[HSE06] strontium zirconium trioxide [Cmcm, No. 63]: volume of the unit cell = 553.2 Å³, number of atoms in the cell = 40
[r2SCAN] Zr8Ge7TcO32 [C2, No. 5]: unit cell volume (96 atoms) = 1016 Å³
[PBEsol] ScZr2In3 [Cmmm, No. 65]: unit cell volume (12 atoms) = 255.7 Å³
[PBE+rVV10L] Ni3CdN [Pm-3m]: volume of the unit cell = 56.85 Å³, number of atoms in the cell = 5
[r2SCAN] Ti2Ni2CuAl5 [P4/mbm, No. 127]: unit cell volume (20 atoms) = 283.7 Å³, volume per atom = 14.19 Å³
[PBEsol] Heusler LuNi2Sn [Fm-3m, No. 225]: cell volume V = 251.5 Å³, number of atoms in the cell = 16
[r2SCAN] Pb3SnS4 [C2/m, No. 12]: cell volume = 418.2 Å³, number of formula units Z = 2
[r2SCAN] Nb3Mn8Si [P3m1, No. 156]: unit cell volume (12 atoms) = 165.5 Å³
[PBE] BaSrTi2O6 [P4/mmm]: volume of the conventional unit cell = 126.8 Å³, number of atoms in the cell = 10, volume per atom = 12.68 Å³
[r2SCAN] Co5Rh2Ni [Cm, No. 8]: unit cell volume = 188.0 Å³, number of formula units Z = 2
[r²SCAN+rVV10] NaTlAs4O12 [C2/m]: volume of the conventional unit cell = 396.0 Å³, number of atoms in the cell = 36
[r²SCAN+rVV10] Na4Ca2SiAs4 [Cc, No. 9]: unit cell volume (44 atoms) = 1069 Å³, volume per atom = 24.30 Å³